DFT results

TaCo2Sn [Fm-3m] / LDA (remark: doubtful: the smearing may have much effect on the result) / net moment 1.05 μB per formula unit